C8H14O8 in P-1 by r²SCAN => r2SCAN gap without the coupling 5.47 eV
Ca3 Cl8 Tl2 in C2/m by r²SCAN => r2SCAN gap without the coupling 5.15 eV
Np1 O6 Sc1 Zn1 in P-31c by r²SCAN => r2SCAN gap without the coupling 0.99 eV
Ba4 Ga2 O7 in P2_1/c by r²SCAN => r2SCAN gap without the coupling 4.13 eV
Cs6SF4 in Cmcm by r²SCAN => r2SCAN gap without the coupling 2.67 eV
C10H8CdClN3S in P-1 by r²SCAN => r2SCAN gap without the coupling 2.74 eV
Ba2Mg12Si7 in P-6 by r²SCAN => r2SCAN gap without the coupling 0.07 eV
Cs2 F6 K1 Sc1 in Fm-3m by r²SCAN => r2SCAN gap without the coupling 7.90 eV
Bi2 I1 O4 Sc1 in P4/mmm by r²SCAN => r2SCAN gap without the coupling 1.92 eV
C14H19NO5S in P21 by r²SCAN => r2SCAN gap without the coupling 4.79 eV
F2 O12 Sr3 Ta4 in R-3m by r²SCAN => r2SCAN gap without the coupling 3.89 eV
C10H17NO3S in P-1 by r²SCAN => r2SCAN gap without the coupling 4.38 eV
Ca2 Li3 Nb1 O6 in C2/m by r²SCAN => r2SCAN gap without the coupling 4.34 eV
Cr2 Mo1 Si6 in C222 by r²SCAN => r2SCAN gap without the coupling 0.43 eV
Na2 Sb1 Sc1 Se4 in P2/m by r²SCAN => r2SCAN gap without the coupling 1.51 eV
C5H16Cl2MgO9P2 in P-1 by r²SCAN => r2SCAN gap without the coupling 5.10 eV
antifluorite dipotassium oxide by r²SCAN => r2SCAN gap without the coupling 2.25 eV
K6 O1 S6 Si2 in P2_1/c by r²SCAN => r2SCAN gap without the coupling 3.94 eV
Ca2 H6 Sr1 in Immm by r²SCAN => r2SCAN gap without the coupling 0.79 eV